Computed values

Within PBEsol, Cs2BaZn2S4 in C2/m (constrained to the Cs2BaZn2Se4 lattice) is found to have a θD from the mean sound velocity of 140.2 K. Fr2KAsH2F4 in I4/mmm was studied in HSE06, where its θD from the mean sound velocity equals 202.5 K. Within r2SCAN, ScZr4Al in Cmmm is found to have a θD from the mean sound velocity of 285.4 K. Sc2InTe in R-3m was studied in HSE06, where its θD from the mean sound velocity equals 263.0 K. Within PBEsol, BaAu2As2 in P21/m is found to have a θD from the mean sound velocity of 203.2 K. ordered La4BiTe2Se0.5S0.5 in C2/m was studied in PBEsol, where its θD from the mean sound velocity equals 218.6 K. Within rev-vdW-DF2, ordered Ba0.8Sr0.2Te in R-3m is found to have a θD from the mean sound velocity of 190.6 K. Within PBEsol, MgCdZn2S4 in P3m1 is found to have a θD from the mean sound velocity of 296.9 K. Within HSE06, Sc2YS in R-3m is found to have a θD from the mean sound velocity of 332.6 K. Within PBEsol, ScCuSe2 in C2/m is found to have a θD from the mean sound velocity of 302.2 K. Within HSE06, RbK2TlBr4 in P2/m is found to have a θD from the mean sound velocity of 137.2 K. AcScTeO6 in P312 was studied in PBEsol+D3(BJ), where its θD from the mean sound velocity equals 392.3 K.